compound	symmetry	case	theory	remark	substitution energy [eV]
monoclinic Zn6STe5	Pm	mercury-for-zinc substitution (site 5 of 6), substituted fraction x = 1/12	HSE06	doubtful: it includes the strain energy of another functional's geometry	0.88
MgHg3S4	P-43m	Cu substituting for Mg, 1 in 4	optB88-vdW	doubtful: it includes the strain energy of another functional's geometry	3.17
tetragonal Hf2Ge	I4/mcm	potassium-for-hafnium substitution, substituted fraction x = 1/16	PET-OMat-S (machine-learned potential)	-	4.62
monoclinic ordered ZnS0.2Te0.8	Cm	phosphorus-for-tellurium substitution (site 2 of 2), substituted fraction x = 1/12	r²SCAN	doubtful	1.16
trigonal Sc2TiB6	P-31m	zirconium-for-scandium substitution, substituted fraction x = 1/12	r²SCAN	-	-0.44
triclinic Nb2Sn3S6Se4	P1	tantalum-for-tin substitution (next to 4 S and 2 Se), substituted fraction x = 1/6	HSE06+D3(BJ)	doubtful: it includes the strain energy of another functional's geometry	-1.30
ScAuCuGa	F-43m	Pd substituting for Cu, 1 in 8	r2SCAN+SOC	-	-0.88
trigonal HfZr2MoN4	P3m1	niobium-for-hafnium substitution, substituted fraction x = 1/4	MACE-MPA-0 (machine-learned potential)	-	1.21
tetragonal Ba3SiO5	I4/mcm	chromium-for-silicon substitution, substituted fraction x = 1/4	r²SCAN	doubtful	3.37
tetragonal Pt5GaP	P4/mmm	lead-for-gallium substitution, substituted fraction x = 1/4	HSE06	-	1.82
Hg2CuTi-type Mn2CoGa	-	zinc-for-manganese substitution (next to 4 Co and 4 Mn), substituted fraction x = 1/16	PBEsol	doubtful	0.65
orthorhombic Sr8MgIn2	Immm	aluminum-for-indium substitution, substituted fraction x = 1/6	PBEsol	-	0.81
EuPt2	Fd-3m	Ir substituting for Pt, 1 in 16	HSE06	-	0.89
rhombohedral Au7In6Sn2	R3	antimony-for-tin substitution (10-fold site), substituted fraction x = 1/4	OFR2	doubtful: it includes the strain energy of another functional's geometry	-0.07
CaMgP	I4/mmm	In substituting for Mg, 1 in 10	r²SCAN	-	0.71
MgTe	F-43m	Bi substituting for Mg, 1 in 16	SevenNet-l3i5 (machine-learned potential)	-	2.25